GaBr2Cl (space group P1)
functional: rVV10
lowest zone-centre optic mode frequency (negative when imaginary): 64.97 cm^-1

KSnAlF6 (space group P1)
functional: PET-MAD-S 1.6+D3(BJ) (machine-learned potential)
remark: doubtful
lowest zone-centre optic mode frequency (negative when imaginary): 37.12 cm^-1

epsilon-indium(II) selenide, applied [1-100]–[0001] shear of +3.38%
functional: r²SCAN+D3(BJ)
lowest zone-centre optic mode frequency (negative when imaginary): 15.11 cm^-1

tetragonal Al4CuRh3 (space group P4/mmm)
functional: optPBE-vdW
lowest zone-centre optic mode frequency (negative when imaginary): 85.09 cm^-1